Computed values

When LaH3 (Fm-3m) is calculated with HSE06 + SOC, the undoped Seebeck coefficient with scattering by density of states (300 K) is 358 μV/K, the undoped Seebeck coefficient with scattering by density of states (600 K) is 219 μV/K and the undoped Seebeck coefficient with scattering by density of states (900 K) is 170 μV/K.

When KNa2P (Pmmn) is calculated with DFT-PBEsol, the formation energy is -0.29 eV per atom.

We ran r²SCAN+rVV10 on Pnma Co2Si (001) on top of R-3m MgCN2 (11-20) and found that its shortest distance across is 2.02 Å and its interface dipole is 1.09 eV.

When CsDyS4 (P4/nbm) is calculated with r²SCAN+rVV10 (remark: 4f levels left out), the energy above hull is 2 meV/atom and the density is 4.67 g/cm³.